The (010) surface of Pt5NiCo3 (Cmcm, #63) was studied in DFT-r2SCAN, where its surface formation energy equals 1.7 J m⁻². The (10-10) surface of Ga2Cu3Mg (P63/mmc, #194) (film thickness 10.8 Å) was studied in DFT-PBEsol, where its surface formation energy equals 1.4 J m⁻². Within r2SCAN+rVV10, the (11-1) surface of SnGe9 (P2/c, #13) is found to have a surface formation energy of 1.2 J m⁻². The (113) surface of Ga3CuMg3 (C2/m, #12) was studied in DFT-r2SCAN, where its surface formation energy equals 0.9 J m⁻². The (010) surface of monoclinic wolframite-type WCuO4 (film thickness 16.6 Å) was studied in HSEsol (remark: not the ground state; doubtful: it includes the strain energy of another functional's geometry), where its surface formation energy equals 1.1 J m⁻². The (11-20) surface of InAu3Sc4 (R-3m, #166) (film thickness 12.0 Å) was studied in SOGGA (remark: doubtful: it includes the strain energy of another functional's geometry), where its surface formation energy equals 1.3 J m⁻². Within r2SCAN+rVV10, the (10-1) surface of InSb3Se6 (P21/m) is found to have a surface formation energy of 0.3 J m⁻². Within DFT-r2SCAN, the (131) surface of SnTi3O (Cmcm, #63) is found to have a surface formation energy of 1.4 J m⁻². Within r2SCAN+rVV10, the (010) surface of ZnSr2SbP (Cmc21, #36) is found to have a surface formation energy of 0.8 J m⁻². The (103) surface of y-Y2Si2O7 (SiO2-terminated, with Y2O3 beneath) was studied in DFT-r2SCAN, where its surface formation energy equals 1.4 J m⁻². The (101) surface of MgCuLaSe3 (P21/m, #11) (Se-terminated, with Mg beneath) was studied in DFT-r2SCAN, where its surface formation energy equals 0.7 J m⁻². The (10-10) surface of AlSiCN (P3m1, #156) was studied in r2SCAN+rVV10 (remark: may be polar), where its surface formation energy equals 3.0 J m⁻². Within DFT-r2SCAN, the (101) surface of T′-PdLa2O4 (I4/mmm, #139) (terminated by a half layer of O, with La beneath) is found to have a surface formation energy of 1.0 J m⁻². Within PET-OMat-S (machine-learned potential), the (001) surface of In2AuPd8 (Immm, #71) (film thickness 12.0 Å) is found to have a surface formation energy of 1.3 J m⁻². Within DFT (LDA), the (11-20) surface of Zn2TlRbSb2 (P-3m1, #164) (film thickness 6.8 Å) (remark: doubtful: it includes the strain energy of another functional's geometry) is found to have a surface formation energy of 0.5 J m⁻². Within DFT-PBEsol, the (001) surface of InGa2AlSe6 (C2/c) (6.5 Å film) is found to have a surface formation energy of 0.2 J m⁻². Within PET-MAD-S 1.6 (machine-learned potential), the (10-10) surface of RuTi4 (R-3m, #166) (film thickness 8.9 Å) is found to have a surface formation energy of 2.5 J m⁻². Within DFT-r2SCAN, the (12-38) surface of W3Ti (R-3m, #166) is found to have a surface formation energy of 3.3 J m⁻². The (11-20) surface of InAu2SbBi2 (R3m) (4.7 Å film) was studied in mBEEF (remark: doubtful: it includes the strain energy of another functional's geometry), where its surface formation energy equals 0.3 J m⁻². Within DFT-r2SCAN, the (11-20) surface of Ag3Al (R3) is found to have a surface formation energy of 1.1 J m⁻². Within DFT-r2SCAN, the (10-10) surface of ZnYGe (P63/mmc, #194) (terminated by 0.5 Y (out of 2 Y), with Zn (out of ZnGe), Ge (out of ZnGe), 1.5 Y (out of 2 Y) and ZnGe beneath) is found to have a surface formation energy of 1.6 J m⁻². The (013) surface of WNb3 (Immm, #71) was studied in DFT-r2SCAN, where its surface formation energy equals 2.8 J m⁻². Within DFT-r2SCAN, the (20-21) surface of Hf3Al (P63/mmc) is found to have a surface formation energy of 2.0 J m⁻². Within DFT-r2SCAN, the (131) surface of PdPtCdBi (Cmcm) is found to have a surface formation energy of 0.8 J m⁻².